Calculated properties

Compound; Symmetry; Theory; Result
La8SiBi3Te4; R-3m; r2SCAN+rVV10; "unscreened intraband plasma energy 3.39 eV; lowest bulk plasmon energy 1.01 eV; spectral width of the transmission window above the plasmon 0.16 eV; solar absorptance αs (opaque) 65 %; fraction of daylight transmitted by a 10-nm-thick film 46 %; width of the hyperbolic frequency range 0.00 eV"
Sc3IrGa2Al3; P-62m; DFT-r2SCAN; "color coordinate L* 79; CIELAB a* -2; b* value 7; chroma C* 7"